Compound; Symmetry; Theory; Unit cell volume [Å³]; Number of formula units Z
cubic AlMg3; Pm-3m, #221; PBEsol; 82.56; 1